Computed values

sodium bismuth scandium oxide Na3Bi2ScO6 [C2/m] | r2SCAN shifted to the HSE06 gap + SOC | calculated absorption onset relative to the band gap 0.66 eV | direct absorption edge (α = 10 μm⁻¹) 3.21 eV | α_dir(589 nm) 0.00 per μm | limiting efficiency of a 0.5-micrometre-thick solar cell based on the direct absorption spectrum 4.0 %
LiPaCSe [R-3m] | r2SCAN shifted to the HSE06 gap | calculated absorption onset relative to the band gap 0.68 eV | direct absorption edge (α = 10 μm⁻¹) 1.82 eV | α_dir(589 nm) 13 per μm | limiting efficiency of a 0.5-micrometre-thick solar cell based on the direct absorption spectrum 18.1 %
CuAuSe2S2 [P2_1/m] | r2SCAN shifted to the HSE06 gap | calculated absorption onset relative to the band gap 0.58 eV | direct absorption edge (α = 10 μm⁻¹) 1.67 eV | α_dir(589 nm) 30 per μm | limiting efficiency of a 0.5-micrometre-thick solar cell based on the direct absorption spectrum 16.2 %
strontium cerium bromide SrCeBr6 [C2/c] | r2SCAN+rVV10 shifted to the HSE06 gap | calculated absorption onset relative to the band gap 0.19 eV | direct absorption edge (α = 10 μm⁻¹) 2.87 eV | α_dir(589 nm) 0.00 per μm | limiting efficiency of a 0.5-micrometre-thick solar cell based on the direct absorption spectrum 8.0 %
Tl2PbSiTe4 [I-42m] | r2SCAN+rVV10 shifted to the HSE06 gap | calculated absorption onset relative to the band gap 0.36 eV | direct absorption edge (α = 10 μm⁻¹) 2.05 eV | α_dir(589 nm) 13 per μm | limiting efficiency of a 0.5-micrometre-thick solar cell based on the direct absorption spectrum 22.2 %
Mn3Fe2Sb(PO4)6 [P1] | r2SCAN+U shifted to the HSE06 gap | calculated absorption onset relative to the band gap 0.63 eV | direct absorption edge (α = 10 μm⁻¹) 4.50 eV | α_dir(589 nm) 0.21 per μm | limiting efficiency of a 0.5-micrometre-thick solar cell based on the direct absorption spectrum 12.0 %
actinium copper zinc phosphide AcCuZnP2 [P3m1] | r2SCAN shifted to the HSE06 gap | calculated absorption onset relative to the band gap 0.85 eV | direct absorption edge (α = 10 μm⁻¹) 1.74 eV | α_dir(589 nm) 35 per μm | limiting efficiency of a 0.5-micrometre-thick solar cell based on the direct absorption spectrum 9.2 %
lithium thallium iodide LiTl4I5 [R-3m] | r2SCAN shifted to the HSE06 gap + SOC | calculated absorption onset relative to the band gap 0.55 eV | direct absorption edge (α = 10 μm⁻¹) 3.09 eV | α_dir(589 nm) 0.00 per μm | limiting efficiency of a 0.5-micrometre-thick solar cell based on the direct absorption spectrum 10.4 %
cesium zirconium arsenide Cs2ZrAs2 [Ibam] | r2SCAN+rVV10 shifted to the HSE06 gap | calculated absorption onset relative to the band gap 0.01 eV | direct absorption edge (α = 10 μm⁻¹) 1.59 eV | α_dir(589 nm) 13 per μm | limiting efficiency of a 0.5-micrometre-thick solar cell based on the direct absorption spectrum 32.9 %
plutonium triiodide (PuI3) [Cmcm] | r2SCAN+rVV10 shifted to the HSE06 gap | calculated absorption onset relative to the band gap 0.03 eV | direct absorption edge (α = 10 μm⁻¹) 2.37 eV | α_dir(589 nm) 2.1 per μm | limiting efficiency of a 0.5-micrometre-thick solar cell based on the direct absorption spectrum 21.7 %
NaCuH3 [P-1] | r2SCAN shifted to the HSE06 gap | calculated absorption onset relative to the band gap 0.32 eV | direct absorption edge (α = 10 μm⁻¹) 2.99 eV | α_dir(589 nm) 0.00 per μm | limiting efficiency of a 0.5-micrometre-thick solar cell based on the direct absorption spectrum 6.1 %
lead osmium bromide PbOsBr6 [C2/c] | r2SCAN+rVV10 shifted to the HSE06 gap | calculated absorption onset relative to the band gap 0.06 eV | direct absorption edge (α = 10 μm⁻¹) 1.68 eV | α_dir(589 nm) 8.7 per μm | limiting efficiency of a 0.5-micrometre-thick solar cell based on the direct absorption spectrum 27.6 %
CsScGeSe3 [P2_1/m] | r2SCAN+rVV10 shifted to the HSE06 gap | calculated absorption onset relative to the band gap 0.13 eV | direct absorption edge (α = 10 μm⁻¹) 2.28 eV | α_dir(589 nm) 4.9 per μm | limiting efficiency of a 0.5-micrometre-thick solar cell based on the direct absorption spectrum 26.6 %
cesium promethium erbium telluride Cs3Pm2ErTe6 [C2/m] | r2SCAN+rVV10 shifted to the HSE06 gap (remark: 4f levels left out) | calculated absorption onset relative to the band gap 0.82 eV | direct absorption edge (α = 10 μm⁻¹) 2.79 eV | α_dir(589 nm) 0.00 per μm | limiting efficiency of a 0.5-micrometre-thick solar cell based on the direct absorption spectrum 6.0 %
TiBrCl2 [Amm2] | r2SCAN+U+rVV10 shifted to the HSE06 gap | calculated absorption onset relative to the band gap 1.25 eV | direct absorption edge (α = 10 μm⁻¹) 3.99 eV | α_dir(589 nm) 0.00 per μm | limiting efficiency of a 0.5-micrometre-thick solar cell based on the direct absorption spectrum 3.7 %
La3SbN2 [Pmmn] | r2SCAN shifted to the HSE06 gap + SOC | calculated absorption onset relative to the band gap 0.13 eV | direct absorption edge (α = 10 μm⁻¹) 2.03 eV | α_dir(589 nm) 12 per μm | limiting efficiency of a 0.5-micrometre-thick solar cell based on the direct absorption spectrum 2.3 %
rubidium potassium osmium fluoride RbKOsF6 [P312] | r2SCAN shifted to the HSE06 gap | calculated absorption onset relative to the band gap 4.46 eV | direct absorption edge (α = 10 μm⁻¹) 7.06 eV | α_dir(589 nm) 0.00 per μm | limiting efficiency of a 0.5-micrometre-thick solar cell based on the direct absorption spectrum 1.1 %
potassium sodium cerium sulfide K3NaCe2S6 [C2/m] | r2SCAN+rVV10 shifted to the HSE06 gap | calculated absorption onset relative to the band gap 0.11 eV | direct absorption edge (α = 10 μm⁻¹) 2.69 eV | α_dir(589 nm) 0.00 per μm | limiting efficiency of a 0.5-micrometre-thick solar cell based on the direct absorption spectrum 10.2 %
RbAuBr2Cl [C2/m] | r2SCAN+rVV10 shifted to the HSE06 gap | calculated absorption onset relative to the band gap 0.09 eV | α_dir(589 nm) 39 per μm | limiting efficiency of a 0.5-micrometre-thick solar cell based on the direct absorption spectrum 21.2 %
Cs2IBr7 [I4/mmm] | r2SCAN+rVV10 shifted to the HSE06 gap | calculated absorption onset relative to the band gap 0.00 eV | direct absorption edge (α = 10 μm⁻¹) 2.38 eV | α_dir(589 nm) 0.00 per μm | limiting efficiency of a 0.5-micrometre-thick solar cell based on the direct absorption spectrum 16.2 %
lithium nickel tin oxide Li5Ni5Sn2O12 [C2] | r2SCAN+U shifted to the HSE06 gap | calculated absorption onset relative to the band gap 0.08 eV | direct absorption edge (α = 10 μm⁻¹) 2.51 eV | α_dir(589 nm) 2.4 per μm | limiting efficiency of a 0.5-micrometre-thick solar cell based on the direct absorption spectrum 21.0 %
K2TiI4Cl2 [C2/m] | r2SCAN+rVV10 shifted to the HSE06 gap | calculated absorption onset relative to the band gap 0.27 eV | direct absorption edge (α = 10 μm⁻¹) 2.17 eV | α_dir(589 nm) 3.1 per μm | limiting efficiency of a 0.5-micrometre-thick solar cell based on the direct absorption spectrum 21.1 %
strontium ruthenium fluoride SrRuF6 [R-3m] | r2SCAN shifted to the HSE06 gap | calculated absorption onset relative to the band gap 0.11 eV | direct absorption edge (α = 10 μm⁻¹) 5.84 eV | α_dir(589 nm) 0.00 per μm | limiting efficiency of a 0.5-micrometre-thick solar cell based on the direct absorption spectrum 3.1 %
La3AuSiSe7 [P63] | r2SCAN+rVV10 shifted to the HSE06 gap | calculated absorption onset relative to the band gap 0.46 eV | direct absorption edge (α = 10 μm⁻¹) 3.08 eV | α_dir(589 nm) 0.00 per μm | limiting efficiency of a 0.5-micrometre-thick solar cell based on the direct absorption spectrum 8.9 %